Computed values

HSE06+D3 run on HfS3 (space group P21/m), temperature: 300 finished: component of the lattice thermal conductivity tensor along c at 300 K (DFT-HSE06, BTE) = 2.44 W/(m·K)
DFT-HSE06 run on kyanite (Al2SiO5), temperature: 300 finished: component of the lattice thermal conductivity tensor along c at 300 K (DFT-HSE06, BTE) = 23.06 W/(m·K) [experimental value: thermal conductivity = 17.4 W/(m K) (kyanite, polycrystal, 298 K)]